r²SCAN predicts that Ca4BiS2 in Cmcm has a maximum magnon velocity of 32 km s⁻¹.